{"formula": "Al2AsSb", "sg": "R3m", "xc": "r2SCAN", "conventional cell volume (hexagonal axes) [Å³]": 313.5, "number of formula units Z": 3}